r2SCAN meta-GGA run on A15 Mo3Os [Pm-3n] finished: colour CIELAB (L*) = 85, colour CIELAB (a*) = 2, colour CIELAB (b*) = 1, colour CIELAB (C*) = 2
r2SCAN meta-GGA run on orthorhombic GaMgZnZr [Pmmm] finished: colour CIELAB (L*) = 76, colour CIELAB (a*) = -2, colour CIELAB (b*) = 1, colour CIELAB (C*) = 2
r2SCAN meta-GGA run on Ca3Hf2ZrP6 [C2/m] finished: colour CIELAB (L*) = 72, colour CIELAB (a*) = -5, colour CIELAB (b*) = 17, colour CIELAB (C*) = 18
r2SCAN meta-GGA run on orthorhombic Nb2RhTa [Ama2] finished: colour CIELAB (L*) = 85, colour CIELAB (a*) = -2, colour CIELAB (b*) = 0.00, colour CIELAB (C*) = 2
r2SCAN meta-GGA run on Ca2Au3In4Ge2 [Cmmm] finished: colour CIELAB (L*) = 80, colour CIELAB (a*) = -2, colour CIELAB (b*) = -2, colour CIELAB (C*) = 3
r2SCAN meta-GGA run on orthorhombic Al2B2Ni3 [Cmmm] finished: colour CIELAB (L*) = 71, colour CIELAB (a*) = -3, colour CIELAB (b*) = -2, colour CIELAB (C*) = 3
r2SCAN meta-GGA run on monoclinic Nb2RuTe4 [C2/m] finished: colour CIELAB (L*) = 72, colour CIELAB (a*) = -2, colour CIELAB (b*) = 1, colour CIELAB (C*) = 2
r2SCAN meta-GGA run on tetragonal Ga2PtRhSr [P4/nmm] finished: colour CIELAB (L*) = 83, colour CIELAB (a*) = -3, colour CIELAB (b*) = 8, colour CIELAB (C*) = 8
r2SCAN meta-GGA run on tetragonal B2Fe5P [I4/mcm] finished: colour CIELAB (L*) = 76, colour CIELAB (a*) = 2, colour CIELAB (b*) = 3, colour CIELAB (C*) = 3
r2SCAN meta-GGA run on tetragonal Au2MgPd6 [P42/mnm] finished: colour CIELAB (L*) = 83, colour CIELAB (a*) = 0.00, colour CIELAB (b*) = 6, colour CIELAB (C*) = 6
r2SCAN meta-GGA run on tetragonal GaRu2Sc2 [P4/mbm] finished: colour CIELAB (L*) = 79, colour CIELAB (a*) = 1, colour CIELAB (b*) = 2, colour CIELAB (C*) = 2
r2SCAN meta-GGA run on orthorhombic AuGa2La [Cmcm] finished: colour CIELAB (L*) = 78, colour CIELAB (a*) = -2, colour CIELAB (b*) = 5, colour CIELAB (C*) = 6
r2SCAN meta-GGA run on tetragonal AgGa2LaRh [P4/nmm] finished: colour CIELAB (L*) = 79, colour CIELAB (a*) = -1, colour CIELAB (b*) = 5, colour CIELAB (C*) = 5
r2SCAN meta-GGA run on MgRu4Si3 [P4/mmm] finished: colour CIELAB (L*) = 64, colour CIELAB (a*) = -3, colour CIELAB (b*) = -10, colour CIELAB (C*) = 11
r2SCAN meta-GGA run on cubic PdPuRuU [F-43m] finished: colour CIELAB (L*) = 85, colour CIELAB (a*) = 0.00, colour CIELAB (b*) = 1, colour CIELAB (C*) = 1
r2SCAN meta-GGA run on orthorhombic AgPdSr [Cmcm] finished: colour CIELAB (L*) = 77, colour CIELAB (a*) = 3, colour CIELAB (b*) = 16, colour CIELAB (C*) = 17
r2SCAN meta-GGA run on hexagonal AlAu2Ga2 [P63/mmc] finished: colour CIELAB (L*) = 82, colour CIELAB (a*) = -1, colour CIELAB (b*) = -6, colour CIELAB (C*) = 6
r2SCAN meta-GGA run on Sr2PdAu7 [P-4m2] finished: colour CIELAB (L*) = 76, colour CIELAB (a*) = -2, colour CIELAB (b*) = 8, colour CIELAB (C*) = 9
r2SCAN meta-GGA run on orthorhombic Nb5Pt [Cmmm] finished: colour CIELAB (L*) = 85, colour CIELAB (a*) = -1, colour CIELAB (b*) = 5, colour CIELAB (C*) = 5
r2SCAN meta-GGA run on tetragonal In3Pd12Ti [P4/mmm] finished: colour CIELAB (L*) = 85, colour CIELAB (a*) = 0.00, colour CIELAB (b*) = 6, colour CIELAB (C*) = 6
r2SCAN+rVV10 run on tetragonal Sb2SrZn [P4/nmm] finished: colour CIELAB (L*) = 62, colour CIELAB (a*) = 4, colour CIELAB (b*) = -18, colour CIELAB (C*) = 19
r2SCAN meta-GGA run on orthorhombic Cu2PtS4 [Imma] finished: colour CIELAB (L*) = 71, colour CIELAB (a*) = 1, colour CIELAB (b*) = -3, colour CIELAB (C*) = 3
r2SCAN meta-GGA run on tetragonal Rh3RuTi4 [P4/mmm] finished: colour CIELAB (L*) = 74, colour CIELAB (a*) = 1, colour CIELAB (b*) = -4, colour CIELAB (C*) = 4
r2SCAN meta-GGA run on CuBe2 [Fd-3m] finished: colour CIELAB (L*) = 73, colour CIELAB (a*) = 7, colour CIELAB (b*) = 1, colour CIELAB (C*) = 7
r2SCAN meta-GGA run on Au2GaAl6 [Immm] finished: colour CIELAB (L*) = 74, colour CIELAB (a*) = -2, colour CIELAB (b*) = -12, colour CIELAB (C*) = 12
r2SCAN meta-GGA run on ZrWFe4 [F-43m] finished: colour CIELAB (L*) = 82, colour CIELAB (a*) = -1, colour CIELAB (b*) = 1, colour CIELAB (C*) = 2
r2SCAN+rVV10 run on CdI2-type NiTe2 finished: colour CIELAB (L*) = 87, colour CIELAB (a*) = -3, colour CIELAB (b*) = 10, colour CIELAB (C*) = 11
r2SCAN meta-GGA run on orthorhombic Cu3Ni [Pmmm] finished: colour CIELAB (L*) = 84, colour CIELAB (a*) = -1, colour CIELAB (b*) = 4, colour CIELAB (C*) = 4
r2SCAN meta-GGA run on SrMg2Au2In [P-3m1] finished: colour CIELAB (L*) = 85, colour CIELAB (a*) = -3, colour CIELAB (b*) = -3, colour CIELAB (C*) = 4
r2SCAN meta-GGA run on rhombohedral GaIr2MgSc4 [R-3m] finished: colour CIELAB (L*) = 68, colour CIELAB (a*) = 5, colour CIELAB (b*) = -1, colour CIELAB (C*) = 5
r2SCAN meta-GGA run on tetragonal BRh4Y2Zn2 [I4/mmm] finished: colour CIELAB (L*) = 77, colour CIELAB (a*) = 0.00, colour CIELAB (b*) = -1, colour CIELAB (C*) = 1
r2SCAN meta-GGA run on monoclinic La2Ru2Sn [C2/c] finished: colour CIELAB (L*) = 79, colour CIELAB (a*) = 2, colour CIELAB (b*) = -1, colour CIELAB (C*) = 3